Formula; Symmetry; Theory; Result
Mg2 O2 S1 Se1; R3m; SevenNet-l3i5 (machine-learned potential); "cell volume V (hexagonal axes) 280.3 Å³; number of atoms in the cell 18"
Zr3Ni2S2; I4/mmm; r2SCAN meta-GGA; "cell volume V (14 atoms) 233.7 Å³; volume per atom 16.69 Å³"
Cs1 La3 Sb1 Te1; I4/mmm; DFT (PBE); "cell volume V 1063 Å³; number of formula units Z 4"
Cl6 Ga1 W1; F-43m; vdW-DF3-opt1; "cell volume V (Z = 4) 841.4 Å³; volume per atom 26.30 Å³"